Calculated properties

Nb2Ru2Ir [#83] by r²SCAN => formation energy per atom -0.4 eV per atom
CoNi2Pd [#166] by HSE06 (remark: doubtful: the cells may be in different spin or electronic states, so their differences needn't come from the stated change) => formation energy per atom -0.1 eV per atom
C8H11N5O3 [#2] by r2SCAN+rVV10 => formation energy per atom -0.3 eV per atom
K4YU3S8 [#166] by r2SCAN+rVV10 => formation energy per atom -1.9 eV per atom
La2SeSF2 [#99], 1:1 superlattice by HSE06 => formation energy per atom -3.3 eV per atom
Al4Bi2SeS [#119] by rev-vdW-DF2 (remark: doubtful: it includes the strain energy of another functional's geometry) => formation energy per atom -0.2 eV per atom
CaMgAu5 [#119] by r²SCAN => formation energy per atom -0.6 eV per atom
SnCoGe [F-43m] by PBEsol => formation energy per atom -0.1 eV per atom